r2SCAN gives Cu₄SnP₁₀ (R3m) a shear modulus of 58.9 GPa, a Young's modulus of elasticity of 136 GPa, a Poisson's ratio ν of 0.16, a density ρ of 4.18 g/cm³, a bulk modulus of elasticity of 65.9 GPa and a universal anisotropy of 0.56.

r2SCAN predicts that NbCoSi (Pnma) has a shear modulus of 141 GPa and a Young's modulus of elasticity of 353 GPa.

r2SCAN predicts that Ba₂PtZn₃ (Fmmm) has a shear modulus of 12.0 GPa, a Young's modulus of elasticity of 32.7 GPa, a Poisson's ratio ν of 0.36, a density ρ of 6.82 g/cm³, a bulk modulus of elasticity of 39.7 GPa and a universal anisotropy of 0.24.

r2SCAN gives Ti₄Co₅Cu (P4/mmm) a shear modulus of 96.0 GPa, a Young's modulus of elasticity of 241 GPa, a Poisson's ratio ν of 0.26, a density ρ of 7.10 g/cm³, a bulk modulus of elasticity of 164 GPa and a universal anisotropy of 0.06.

r2SCAN gives Fe₂CoPt₄Cu (P4mm) a shear modulus of 87.5 GPa, a Young's modulus of elasticity of 232 GPa, a Poisson's ratio ν of 0.32, a density ρ of 15.4 g/cm³, a bulk modulus of elasticity of 220 GPa and a universal anisotropy of 0.79.

r2SCAN gives Y2AgIn3 (P3m1) a shear modulus of 42.3 GPa, a Young's modulus of elasticity of 105 GPa, a Poisson's ratio ν of 0.24, a density ρ of 7.03 g/cm³, a bulk modulus of elasticity of 66.0 GPa and a universal anisotropy of 0.20.

r2SCAN gives TbCo₂B₂ (I4/mmm) a shear modulus of 113 GPa, a Young's modulus of elasticity of 274 GPa, a Poisson's ratio ν of 0.21, a density ρ of 8.41 g/cm³, a bulk modulus of elasticity of 151 GPa and a universal anisotropy of 0.37.

r2SCAN predicts that Cu15ZnAl4 (P4/mmm) has a shear modulus of 48.5 GPa, a Young's modulus of elasticity of 131 GPa, a Poisson's ratio ν of 0.35, a density ρ of 7.77 g/cm³, a bulk modulus of elasticity of 151 GPa and a universal anisotropy of 5.1.